Computed values

Formula	Symmetry	Method	Distance to the convex hull [meV atom⁻¹]	Cohesive energy [eV per atom]	N(E$_{F}$) [per eV per atom]	Bare Sommerfeld coefficient [mJ/(mol K²)]	Theoretical density [g/cm3]
orthorhombic Cu$_{3}$InS$_{4}$	Pmn2$_{1}$, orthorhombic	DFT (r2SCAN)	11	3.70	0.61	11.44	4.71
monoclinic CsNb$_{3}$SBr$_{7}$	P2$_{1}$/c, monoclinic	r²SCAN+rVV10	0.0	4.23	0.19	5.3	5.11